Calculated properties

crystal  space group  theory  result
Li4Ni3GaGe2  R3m  r2SCAN meta-GGA  unit cell volume (hexagonal axes) 376.2 Å³; number of atoms in the cell 30
Sr2IrZn  Cm  HISS  unit cell volume 264.9 Å³; number of formula units Z 2